{"formula": "Ca₃MnP₃", "sg": "#44", "xc": "r2SCAN+SOC", "magnetic hardness parameter κ": 0.72, "theoretical limit of the magnetic energy product (BH)_max [kJ/m³]": 16, "spin magnetisation [T]": 0.29}